First-principles data

| formula | space group | method | result |
|---|---|---|---|
| Ti5RhSb2 | I4/mcm | DFT-r2SCAN | unit cell volume (32 atoms) 572.2 Å³ |
| 4H-ZnS | P63mc, No. 186 | vdW-DF | unit cell volume 168.5 Å³; number of formula units Z 4 |
| YIn2Sn | P4/mmm, No. 123 | DFT-r2SCAN | unit cell volume 100.2 Å³; number of atoms in the cell 4; volume per atom 25.06 Å³ |
| TlSr4BiCu2O10 | I4/mmm | DFT-r2SCAN | unit cell volume 496.4 Å³; number of formula units Z 2 |
| Cs3RbCa2H8 | Amm2, No. 38 | MACE-MPA-0+D3(BJ) (machine-learned potential) | unit cell volume 610.7 Å³; number of formula units Z 2 |
| HgZn4SSe4 | R3m, No. 160 | Stillinger-Weber (force field) | unit cell volume (hexagonal axes) 695.6 Å³; number of formula units Z 3 |
| HfZr3Ti3Sn | P3m1 | PET-MAD-S 1.6 (machine-learned potential) | unit cell volume (Z = 2) 329.4 Å³ |
| HfPtSi2 | Pmn21, No. 31 | PET-OMat-S (machine-learned potential) | unit cell volume 125.3 Å³; number of atoms in the cell 8 |
| CuNi2SeO6 | P1, No. 1 | r2SCAN+U | unit cell volume 98.40 Å³; number of atoms in the cell 10 |
| In2SbAs | P-4m2, No. 115 | DFT (LDA) | unit cell volume 123.4 Å³; number of formula units Z 1 |
| MgMoO4 | P21/c, No. 14 | BEEF-vdW | unit cell volume (Z = 4) 656.1 Å³; volume per atom 27.34 Å³ |
| Ba2Pd2Al | Fdd2 | DFT-r2SCAN | unit cell volume (Z = 8) 1093 Å³ |
| CdMnS2 | Cm, No. 8 | DFT-PBEsol | unit cell volume 178.0 Å³; number of formula units Z 2 |
| NbAlN2 | P-6, No. 174 | SevenNet-l3i5 (machine-learned potential) | unit cell volume 131.6 Å³; number of formula units Z 3 |
| La4Cu6MnS10 | P-1 | DFT (LDA) | unit cell volume 377.2 Å³; number of atoms in the cell 21; volume per atom 17.96 Å³ |
| RbCdICl2 | P4/mbm | DFT-r2SCAN | unit cell volume (10 atoms) 316.7 Å³; volume per atom 31.67 Å³ |
| NiAs-type NbS | - | CHGNet 0.3.0 (machine-learned potential) | unit cell volume 63.26 Å³; number of formula units Z 2 |
| Ba2CuO2I | R-3m, No. 166 | DFT-PBEsol | unit cell volume (hexagonal axes) 483.0 Å³; number of formula units Z 3 |
| A15 V3Rh | - | MACE-MPA-0 (machine-learned potential) | unit cell volume 107.3 Å³; number of formula units Z 2 |
| Rb2CrBr6 | Fm-3m, No. 225 | r2SCAN+U+rVV10 | unit cell volume 1090 Å³; number of atoms in the cell 36 |
| CaMoO3(SeO3) | P-1, No. 2 | DFT-r2SCAN | unit cell volume 477.4 Å³; number of atoms in the cell 36 |
| GePb3C3Sn | Cm, No. 8 | PET-OMAD-S (machine-learned potential) | unit cell volume (Z = 2) 327.3 Å³ |
| filled skutterudite LaOs4As12 | - | DFT-r2SCAN | unit cell volume 630.7 Å³; number of formula units Z 2; volume per atom 18.55 Å³ |
| CsLaSeTe | R3m, No. 160 | DFT-HSE06 | unit cell volume (hexagonal axes) 476.9 Å³; number of atoms in the cell 12 |
| Cm4SiS3 | I4/mmm, No. 139 | DFT-r2SCAN | unit cell volume (16 atoms) 375.0 Å³ |
| Y2Pd | I4/mcm, No. 140 | DFT-r2SCAN | unit cell volume 307.1 Å³; number of formula units Z 4 |
| Pd2AuTl | P42/mmc, No. 131 | MACE-MPA-0 (machine-learned potential) | unit cell volume (16 atoms) 286.9 Å³ |
| CdSc2O4 | P-42m, No. 111 | SevenNet-l3i5 (machine-learned potential) | unit cell volume 119.4 Å³; number of formula units Z 1; volume per atom 17.05 Å³ |
| LaAuZn | P-6m2, No. 187 | DFT-HSE06 | unit cell volume 70.19 Å³; number of atoms in the cell 3 |
| C15H12CoN6O3 | P-1, No. 2 | r2SCAN+rVV10 | unit cell volume 800.7 Å³; number of atoms in the cell 74 |
| BeZnS2 | Cm, No. 8 | PET-OMat-S (machine-learned potential) | unit cell volume 138.4 Å³; number of formula units Z 2; volume per atom 17.30 Å³ |
| KGd5S6 | P-3m1, No. 164 | DFT-r2SCAN | unit cell volume 278.9 Å³; number of formula units Z 1 |